Computed values

Task: estimate the r²SCAN result for MoV2Te4 (C2/m) (remark: doubtful; another spin order may be lower).
Answer: net moment 2.48 μB/formula unit

Task: estimate the GGA-PBE result for MgKAs (P4/nmm, No. 129).
Answer: net moment 0.00 μB/formula unit

Task: estimate the GGA-PBE result for Be2Co2Th (I4/mmm, No. 139).
Answer: net moment 0.00 μB/formula unit

Task: estimate the r²SCAN result for Ag3Co3Al (R3m) (remark: another spin order may be lower).
Answer: net moment 4.92 μB/formula unit